DFT results

Calculations on La4AgGa2 (space group R-3m, #166) with r²SCAN yield an absorption cross section per unit volume of a small sphere in water from 400 to 700 nm of 17 μm²/μm³ and an absorption cross section per unit volume of a small sphere in water from 700 to 1350 nm of 5.4 μm²/μm³.

Calculations on TlCa2PuBr8 (space group P2/m, #10) with r2SCAN+rVV10 shifted to the HSE06 gap yield a refractive index at 589 nm at 8° to the c axis of 1.83, an index of refraction at 589 nm approximately perpendicular to the bc-plane of 1.85 and an index of refraction for b-polarized light (589 nm) of 1.86.

With r²SCAN, we obtain for YAgS2 (space group P-421m) (remark: signs depend on the cell's orientation) a piezoelectric constant d14 of 3.2 pC/N and a piezoelectric constant d36 of -6.2 pC/N.

With r2SCAN+rVV10, we obtain for lanthanum diantimonide (space group P2_1/c, #14) an orbital-resolved DOS at EF for La 5d (eV⁻¹ per La atom) of 0.036, an orbital-resolved DOS at EF for La 4f (eV⁻¹ per La atom) of 0.005, an orbital-resolved DOS at EF for Sb 5s (eV⁻¹ per Sb atom) of 0.002 and an orbital-resolved DOS at EF for Sb 5p (eV⁻¹ per Sb atom) of 0.018.

With r²SCAN, we obtain for Nb2Rh2B3 (space group C2/m, #12) a V/N of 11.4 Å³/atom.

Calculations on Rb2NaInSb2 (space group Ibam, #72) with HSE06 yield a theoretical Eg^dir of 1.35 eV, a theoretical electronic band gap Eg with SOC included of 1.15 eV and a theoretical direct gap Eg,dir with spin-orbit coupling included of 1.18 eV.

With r2SCAN+rVV10 with HSE06 band edges, we obtain for MgTe(11-20) with a rhombohedral LaAlO3(11-20) overlayer a valence band step from MgTe to LaAlO3 of -1.79 eV and a conduction band step from MgTe to LaAlO3 of 0.34 eV.

With HSE06, we obtain for CdAlSiN3 (space group P2_1, #4) a ΔHf of -0.91 eV/atom.

With HSE06, we obtain for an indium substitutional on gallium adjacent to a zinc substitutional on gallium (InGa–ZnGa) in beta-gallium(III) oxide (space group C2/m, #12) a binding energy of the complex (In_Ga^{0} + Zn_Ga^{+1} ⇌ (In_Ga–Zn_Ga)^{+1}, isolated defects minus complex) of -0.06 eV, a binding energy of the complex (In_Ga^{0} + Zn_Ga^{0} ⇌ (In_Ga–Zn_Ga)^{0}, isolated defects minus complex) of -0.03 eV and a binding energy of the complex (In_Ga^{0} + Zn_Ga^{-1} ⇌ (In_Ga–Zn_Ga)^{-1}, isolated defects minus complex) of 0.01 eV.

With r²SCAN, we obtain for Co2Rh5Pt2 (space group C2/m, #12) a shortest Co–Rh bond length of 2.62 Å, a distance between nearest platinum atoms of 2.64 Å and a distance between nearest rhodium atoms of 2.65 Å.

With GGA-PBEsol, we obtain for VMo3S7Se (space group P3m1, #156) (at the lattice parameters of VSn3S7Se) (remark: doubtful: the run may have ended in a false, metastable or unconverged electronic or spin state) a density of states within about 0.4 eV of the Fermi energy of 1.184 states/eV per atom and a largest local spin magnetic moment μ_spin of 0.000 μB.

With r2SCAN+rVV10 with HSE06 band edges, we obtain for an aluminum substitutional on magnesium (AlMg) in spinel Er2MgSe4 (at the allowed chemical potentials that minimize its formation energy) a formation energy with the Fermi level at midgap of -0.28 eV.